Calculated properties

| Compound | Space group | Theory | Result |
|---|---|---|---|
| PbTiO2S | Amm2 | revTPSS | conventional cell volume 155.6 Å³; number of formula units Z 2 |
| Fe5Pb | P4/mmm | GGA-PBEsol | conventional cell volume (6 atoms) 80.13 Å³ |
| rhombohedral LaYI6 | R3, No. 146 | SevenNet-l3i5+D3(BJ) (machine-learned potential) | conventional cell volume (hexagonal axes, 24 atoms) 1022 Å³ |
| tetragonal Li7AgMg48Sc8O64 | I4/mmm, No. 139 | r²SCAN | conventional cell volume (256 atoms) 2419 Å³ |